thallium strontium selenide (Tl2SrSe2) [R-3m] was studied in r2SCAN+rVV10, where its sliding barrier ΔE_slide equals 5.73 meV/Å^2 and its energy barrier for interlayer sliding at the more resistant gap if two exist equals 5.73 meV/Å^2.